Simulation summary

* ZnIn$_2$SnO$_6$ (No. 146): r2SCAN cell volume V (hexagonal axes, Z = 3) 361.2 Å³
* SrGa$_2$As$_2$ (No. 166): r²SCAN+rVV10 unit-cell volume (hexagonal axes) 361.5 Å³, number of atoms in the cell 15